DFT results

We ran r2SCAN+rVV10 on the 119Sn Mössbauer spectrum of Y2In3SnTe6 [C2/m] and found that its Sn Mössbauer shift δ (w.r.t. CaSnO3 or SnO2) is 3.46 mm/s, its quadrupolar splitting for Sn is -0.23 mm/s, its electric field gradient (EFG) Vzz at tin nuclei is 2.69 ×10²¹ V/m² and its asymmetry parameter η of the Sn EFG tensor is 0.56.
When the 119Sn Mössbauer spectrum of Sr2SnGeSe4 [P2/m] is calculated with r2SCAN+rVV10, the Sn Mössbauer shift δ (w.r.t. CaSnO3 or SnO2) is 4.03 mm/s, the quadrupolar splitting for Sn is -0.05 mm/s, the electric field gradient (EFG) Vzz at tin nuclei is 0.61 ×10²¹ V/m² and the asymmetry parameter η of the Sn EFG tensor is 0.09.
When the 119Sn Mössbauer spectrum of Rb2Cd3SnP4 [Cm] is calculated with r2SCAN+rVV10, the Sn Mössbauer shift δ (w.r.t. CaSnO3 or SnO2) is 1.69 mm/s, the quadrupolar splitting for Sn is 0.66 mm/s, the electric field gradient (EFG) Vzz at tin nuclei is -7.24 ×10²¹ V/m² and the asymmetry parameter η of the Sn EFG tensor is 0.76.
When the 119Sn Mössbauer spectrum of CaSnBi [Cmcm] is calculated with r2SCAN+rVV10, the Sn Mössbauer shift δ (w.r.t. CaSnO3 or SnO2) is 2.48 mm/s, the quadrupolar splitting for Sn is 0.58 mm/s, the electric field gradient (EFG) Vzz at tin nuclei is -6.90 ×10²¹ V/m² and the asymmetry parameter η of the Sn EFG tensor is 0.27.